Calculated properties

Calculations on Ca2Mo3O8 (P63mc) with r2SCAN+U yield a ⟨q_Bader⟩(Ca) of 1.61 e, a ⟨q_Bader⟩(Mo) of 2.31 e and a ⟨q_Bader⟩(O) of -1.27 e.
Calculations on Cd4ScLi3 (No. 123) with r²SCAN yield a ⟨q_Bader⟩(Li) of 0.85 e, a ⟨q_Bader⟩(Sc) of 1.34 e and a ⟨q_Bader⟩(Cd) of -0.97 e.
With r²SCAN, we obtain for Mg2Sc2C (No. 166) a ⟨q_Bader⟩(Sc) of 1.51 e, a ⟨q_Bader⟩(Mg) of -0.36 e and a ⟨q_Bader⟩(C) of -2.30 e.
Calculations on KFe4P3O12 (No. 14) with r2SCAN+U yield a ⟨q_Bader⟩(K) of 0.89 e, a ⟨q_Bader⟩(Fe) of 1.53 e, a ⟨q_Bader⟩(P) of 3.87 e and a ⟨q_Bader⟩(O) of -1.55 e.
Calculations on Cu2Ba3Ge4 (No. 12) with r²SCAN yield a ⟨q_Bader⟩(Ba) of 1.25 e, a ⟨q_Bader⟩(Cu) of -0.34 e and a ⟨q_Bader⟩(Ge) of -0.77 e.
Calculations on U3K3GeS8 (No. 166) with r2SCAN+rVV10 yield a ⟨q_Bader⟩(K) of 0.82 e, a ⟨q_Bader⟩(U) of 2.04 e, a ⟨q_Bader⟩(Ge) of 0.91 e and a ⟨q_Bader⟩(S) of -1.18 e.
With r²SCAN, we obtain for TlNaRb2F6 (No. 225) a ⟨q_Bader⟩(Rb) of 0.91 e, a ⟨q_Bader⟩(Na) of 0.90 e, a ⟨q_Bader⟩(Tl) of 1.90 e and a ⟨q_Bader⟩(F) of -0.77 e.
Calculations on AuPdCaSr (No. 38) with r²SCAN yield a ⟨q_Bader⟩(Sr) of 1.34 e, a ⟨q_Bader⟩(Ca) of 1.38 e, a ⟨q_Bader⟩(Pd) of -1.34 e and a ⟨q_Bader⟩(Au) of -1.38 e.